Calculated properties

We ran r²SCAN+rVV10 with HSE06 band edges on oxygen on the selenium site in B1 barium selenide and found that its (2+/+) defect level above the top of the valence band is 0.11 eV, its (2+/+) defect level below the bottom of the conduction band is 2.70 eV, its (+/0) defect level above the top of the valence band is 0.18 eV and its (+/0) defect level below the bottom of the conduction band is 2.63 eV.

When antisite tellurium on the zinc sublattice in MgZnTe<sub>2</sub> (No. 122) is calculated with HSE06 hybrid DFT (remark: further charges may be stable), the (2+/+) defect level above the top of the valence band is 0.31 eV, the (2+/+) defect level below the bottom of the conduction band is 2.48 eV, the (+/0) defect level above the top of the valence band is 0.61 eV, the (+/0) defect level below the bottom of the conduction band is 2.18 eV, the (0/2-) defect level above the top of the valence band is 1.71 eV and the (0/2-) defect level below the bottom of the conduction band is 1.08 eV.

We ran r²SCAN with HSE06 band edges on lead on the bismuth site in BiZn<sub>2</sub>VO<sub>6</sub> (No. 2) and found that its (0/-) defect level above the top of the valence band is 1.40 eV and its (0/-) defect level below the bottom of the conduction band is 2.65 eV.

We ran HSE06 hybrid DFT on V on Cd's site in Cd4TeSe2S (I-42m) and found that its (+/0) defect level above the top of the valence band is 1.11 eV and its (+/0) defect level below the bottom of the conduction band is 0.45 eV.

We ran HSE06 hybrid DFT on a missing mercury atom in HgZn<sub>2</sub>Te<sub>3</sub> (No. 9) (remark: further charges may be stable) and found that its (2+/-) defect level above the top of the valence band is 0.11 eV, its (2+/-) defect level below the bottom of the conduction band is 1.33 eV, its (-/2-) defect level above the top of the valence band is 0.11 eV and its (-/2-) defect level below the bottom of the conduction band is 1.33 eV.

We ran HSE06 hybrid DFT on carbon on the oxygen site adjacent to copper in an interstitial position in alpha-alumina (No. 167) (remark: a level of C_O–Cu_i may be missing) and found that its (+/0) defect level above the top of the valence band is 3.58 eV, its (+/0) defect level below the bottom of the conduction band is 4.53 eV, its (0/-) defect level above the top of the valence band is 4.99 eV and its (0/-) defect level below the bottom of the conduction band is 3.11 eV.

We ran r²SCAN with HSE06 band edges on carbon on the phosphorus site in Ag<sub>3</sub>P<sub>11</sub> (No. 8) (4b (0.33, 0.28, 0.27)) and found that its (0/-) defect level above the top of the valence band is 0.04 eV and its (0/-) defect level below the bottom of the conduction band is 1.40 eV.

When a potassium interstitial in KCdSb (No. 129) is calculated with r²SCAN+rVV10 with HSE06 band edges, the (+/0) defect level above the top of the valence band is 0.36 eV and the (+/0) defect level below the bottom of the conduction band is 0.01 eV.

When tin on the bismuth site in BiInTeS<sub>2</sub> (No. 11) is calculated with HSE06 hybrid DFT (remark: further charges may be stable), the (+/-) defect level above the top of the valence band is 0.75 eV and the (+/-) defect level below the bottom of the conduction band is 0.86 eV.

When chlorine on the sulfur site in hafnium disulfide (No. 166) (6c site (0, 0, 0.21)) is calculated with r²SCAN+rVV10 with HSE06 band edges, the (+/0) defect level above the top of the valence band is 1.80 eV and the (+/0) defect level below the bottom of the conduction band is 0.02 eV.

When Ta on Pb's site in Pb2ZrTiO6 (R3m) (site 3a at 0 0 0) is calculated with HSE06 hybrid DFT (remark: further charges may be stable), the (3+/2+) defect level above the top of the valence band is 2.98 eV, the (3+/2+) defect level below the bottom of the conduction band is 0.93 eV, the (2+/+) defect level above the top of the valence band is 3.49 eV and the (2+/+) defect level below the bottom of the conduction band is 0.41 eV.

We ran r²SCAN with HSE06 band edges on a tantalum interstitial in Bi<sub>7</sub>Ta<sub>3</sub>O<sub>18</sub> (No. 1) (remark: further charges may be stable) and found that its (5+/3+) defect level above the top of the valence band is 2.86 eV and its (5+/3+) defect level below the bottom of the conduction band is 0.81 eV.